Calculated properties

Compound	Symmetry	Method	Remark	Result
Li4HfGeO6	C2	r2SCAN	-	volume 9.3 Å³ per atom
monoclinic Sr2Ag2RuO6 (strontium silver ruthenium oxide)	No. 12	r2SCAN	has imaginary modes	most imaginary phonon frequency -37 1/cm
rhombohedral Mn2Am3Sb3O14	No. 166	r²SCAN+U	-	Sb 5s orbital occupancy per atom 0.7; VBM-referenced center of mass of the occupied Sb 5s partial DOS -10.17 eV; Sb 5p orbital occupancy per atom 1.1; VBM-referenced center of mass of the occupied Sb 5p partial DOS -6.95 eV; O 2p orbital occupancy per atom 5.0; VBM-referenced center of mass of the occupied O 2p partial DOS -4.60 eV
monoclinic BaLaInS4 (barium lanthanum indium sulfide)	No. 11	r²SCAN+rVV10	-	effective mass mn* for electrons 6° away from [10−1] 0.51 m_0; b-axis electron effective mass 0.62 m_0; effective mass mn* for electrons 7° away from [101] 0.69 m_0
tetragonal CuInSiTe4	No. 82	PBEsol	-	frequency of the lowest Γ-point optical mode (negative values denote imaginary frequencies) 51.12 1/cm
interface of ZnS0.5Te0.5 with AlAs, (110) orientation, at the in-plane lattice constant of GaAs0.71P0.29	-	HSE06 + SOC	this method failed a lab check: barrier for electrons	conduction band offset ΔEc (positive if lower in ZnS0.5Te0.5) -0.322 eV
tetragonal intermetallic SrZn2GaSn	No. 107	r2SCAN	-	reflectance at 450 nm 56 %; reflectance at 550 nm 54 %; reflectance at 633 nm 51 %; reflectance at 650 nm 50 %
cubic La3Sc5O12 (lanthanum scandium oxide)	No. 230	r2SCAN	-	ΔEf -3.76 eV atom⁻¹